Crystal, Symmetry, Functional, Result
MgZr4N5, "I4/m, #87", r2SCAN, 11 component of the elastic stiffness tensor in Voigt notation 478 GPa; 12 component of the elastic stiffness tensor in Voigt notation 126 GPa; 13 component of the elastic stiffness tensor in Voigt notation 115 GPa; 33 component of the elastic stiffness tensor in Voigt notation 522 GPa; 44 component of the elastic stiffness tensor in Voigt notation 152 GPa; 66 component of the elastic stiffness tensor in Voigt notation 165 GPa
BaBi2O5, "Cmcm, #63", r2SCAN, 11 component of the elastic stiffness tensor in Voigt notation 153 GPa; 12 component of the elastic stiffness tensor in Voigt notation 83.3 GPa; 13 component of the elastic stiffness tensor in Voigt notation 76.0 GPa; 22 component of the elastic stiffness tensor in Voigt notation 114 GPa; 23 component of the elastic stiffness tensor in Voigt notation 73.7 GPa; 33 component of the elastic stiffness tensor in Voigt notation 170 GPa
HfZr5C4, "C2/m, #12", r2SCAN, 46 component of the elastic stiffness tensor in Voigt notation -1.2 GPa
orthorhombic SrCuO2, -, r2SCAN, 11 component of the elastic stiffness tensor in Voigt notation 117 GPa; 12 component of the elastic stiffness tensor in Voigt notation 59.4 GPa; 13 component of the elastic stiffness tensor in Voigt notation 37.1 GPa; 22 component of the elastic stiffness tensor in Voigt notation 249 GPa; 23 component of the elastic stiffness tensor in Voigt notation 102 GPa; 33 component of the elastic stiffness tensor in Voigt notation 235 GPa
C7H13O8N, "P1, #1", r²SCAN+rVV10, 11 component of the elastic stiffness tensor in Voigt notation 43.7 GPa; 12 component of the elastic stiffness tensor in Voigt notation 26.0 GPa; 13 component of the elastic stiffness tensor in Voigt notation 17.2 GPa; 22 component of the elastic stiffness tensor in Voigt notation 52.3 GPa; 23 component of the elastic stiffness tensor in Voigt notation 17.7 GPa; 33 component of the elastic stiffness tensor in Voigt notation 29.8 GPa
NaClO2·3H2O, "P-1, #2", r²SCAN+rVV10, 11 component of the elastic stiffness tensor in Voigt notation 29.9 GPa; 12 component of the elastic stiffness tensor in Voigt notation 13.4 GPa; 13 component of the elastic stiffness tensor in Voigt notation 17.0 GPa; 22 component of the elastic stiffness tensor in Voigt notation 34.0 GPa; 23 component of the elastic stiffness tensor in Voigt notation 15.0 GPa; 33 component of the elastic stiffness tensor in Voigt notation 30.2 GPa
thomsenolite (NaCaAlF6·H2O), -, r2SCAN, 44 component of the elastic stiffness tensor in Voigt notation 32.2 GPa; 55 component of the elastic stiffness tensor in Voigt notation 33.6 GPa; 66 component of the elastic stiffness tensor in Voigt notation 46.5 GPa; 15 component of the elastic stiffness tensor in Voigt notation -6.0 GPa; 25 component of the elastic stiffness tensor in Voigt notation -1.1 GPa; 35 component of the elastic stiffness tensor in Voigt notation -7.9 GPa
VN3S2Cl2, P-1, r²SCAN+rVV10, 45 component of the elastic stiffness tensor in Voigt notation 0.1 GPa; 46 component of the elastic stiffness tensor in Voigt notation -1.8 GPa; 56 component of the elastic stiffness tensor in Voigt notation -0.1 GPa